Formula & Space group & Method & Result \\
\hline
InGa$_{3}$Sb$_{4}$ & R3m, No. 160 & r²SCAN & volume of the unit cell (hexagonal axes) 729.9 Å³; number of formula units Z 3 \\
PbO$_{2}$ (lead dioxide) & Pnma, No. 62 & GGA-PBEsol & unit cell volume (12 atoms) 160.8 Å³; volume per atom 13.40 Å³ \\
beta-silicon nitride & P6$_{3}$/m, No. 176 & MACE-MPA-0 (machine-learned potential) & unit cell volume 148.2 Å³; number of atoms in the cell 14; volume per atom 10.58 Å³ \\
LaTa2Ge2C & P4/mmm & PET-MAD-S 1.6 (machine-learned potential) & cell volume (6 atoms) 107.4 Å³; volume per atom 17.91 Å³ \\
Na$_{3}$Al$_{3}$Sb$_{4}$ & I-43d, No. 220 & r²SCAN & cell volume V 1019 Å³; number of atoms in the cell 40 \\
Na$_{2}$CrO$_{4}$ (sodium chromate) & Fd-3m, No. 227 & PBE+U & cell volume (Z = 8) 725.8 Å³; volume per atom 12.96 Å³ \\
NaZnH$_{3}$ & Pm-3m, No. 221 & PET-OMat-S (machine-learned potential) & cell volume V (5 atoms) 50.03 Å³ \\
ZrNbFe$_{4}$ & F-43m, No. 216 & r²SCAN & cell volume 343.0 Å³; number of atoms in the cell 24 \\
BiPO$_{4}$ (bismuth phosphate) & Cmcm, No. 63 & PBE+D3 & volume of the conventional unit cell 326.4 Å³; number of formula units Z 4; volume per atom 13.60 Å³ \\
CaCu$_{2}$Zn$_{2}$ & I4/mmm, No. 139 & r²SCAN & cell volume V (10 atoms) 172.9 Å³ \\
IrS$_{2}$ (iridium disulfide) & P-1, No. 2 & r²SCAN & unit cell volume (Z = 2) 114.4 Å³ \\
Li$_{2}$Ni$_{3}$Ga & R-3m, No. 166 & PET-OMat-S (machine-learned potential) & cell volume V (hexagonal axes) 235.6 Å³; number of atoms in the cell 18 \\
LaY$_{2}$Ru$_{2}$ & P4/mbm, No. 127 & r²SCAN & unit cell volume (10 atoms) 229.8 Å³; volume per atom 22.98 Å³ \\
HfNiGe & P21/m & GGA-PBEsol & volume of the unit cell (18 atoms) 267.2 Å³ \\
Zn$_{2}$GeSiAs$_{4}$ & I-4, No. 82 & r²SCAN & unit cell volume (16 atoms) 351.8 Å³; volume per atom 21.99 Å³ \\
TeO$_{3}$ (tellurium trioxide) & R-3c, No. 167 & r2SCAN+D4 & unit cell volume (hexagonal axes, 24 atoms) 273.4 Å³; volume per atom 11.39 Å³ \\